Calculated properties

DFT (r2SCAN) gives triclinic SnHg₂GeSb₃P (space group P1, No. 1) a unit-cell volume of 245.1 Å³ and a number of formula units Z of 1.

DFT (r2SCAN) gives monoclinic Sn₂Zn₂Sr (space group P2₁/m, No. 11) a unit-cell volume (Z = 2) of 243.0 Å³.

DFT (PBE) gives rhombohedral Co₃Mg₂Si (space group R3̄m, No. 166) a unit-cell volume (hexagonal axes, Z = 3) of 238.3 Å³.

DFT (PBEsol) gives orthorhombic WNbHf₄N₆ (space group Amm2, No. 38) a unit-cell volume of 262.8 Å³, a number of formula units Z of 2 and a volume per atom of 10.95 Å³.

DFT (r2SCAN) gives CrSnS2 (space group C2/m) a unit-cell volume (Z = 2) of 167.0 Å³.

PET-MAD-S 1.6 (machine-learned potential) predicts that trigonal Sc₂GaN₃ (space group P3m1, No. 156) has a unit-cell volume (Z = 2) of 159.2 Å³.

DFT (r2SCAN) predicts that hexagonal TaAs (space group P6̄m2, No. 187) has a unit-cell volume of 34.70 Å³ and a number of atoms in the cell of 2.

DFT (PBEsol) predicts that monoclinic CrSc₂C₂ (space group C2/m, No. 12) has a unit-cell volume of 260.5 Å³ and a number of atoms in the cell of 20.

DFT (r2SCAN) predicts that rhombohedral GaKH (space group R3̄m, No. 166) has a unit-cell volume (hexagonal axes, 18 atoms) of 388.3 Å³ and a volume per atom of 21.57 Å³.

DFT (PBE) predicts that cubic perovskite MgKF₃ has a unit-cell volume of 66.59 Å³ and a number of atoms in the cell of 5.

DFT (r2SCAN) gives triclinic Y₁₃Gd₃O₂₄ (space group P1, No. 1) a unit-cell volume of 603.2 Å³ and a number of atoms in the cell of 40.

hybrid DFT (HSE06) gives tetragonal ScCaBa₂Sb₂ (space group P4̄m2, No. 115) a unit-cell volume (Z = 1) of 211.2 Å³.

PET-OMAD-S (machine-learned potential) predicts that orthorhombic MoGe₂ has a unit-cell volume of 185.3 Å³ and a number of formula units Z of 4.

DFT (PBEsol) gives AuSn3Sb (space group P21/c) a unit-cell volume (Z = 4) of 533.7 Å³ and a volume per atom of 26.68 Å³.

DFT (r2SCAN) gives monoclinic Nb₂Sc₃Si₄ (space group P2₁/c, No. 14) a unit-cell volume of 312.1 Å³ and a number of atoms in the cell of 18.

MACE-MPA-0 (machine-learned potential) gives monoclinic Al₂Sc₃BN₆ (space group C2/m, No. 12) a unit-cell volume of 259.1 Å³ and a number of atoms in the cell of 24.